DFT results

the (110) trivanadium heptaoxide surface in I4/mmm was studied in DFT-r2SCAN, where its r²SCAN ΔE_ads(H) equals -0.88 eV, its r²SCAN ΔE_ads(S) equals 1.18 eV and its hydrogen adsorption energy minus sulfur adsorption energy with the r2SCAN meta-GGA functional equals -2.06 eV.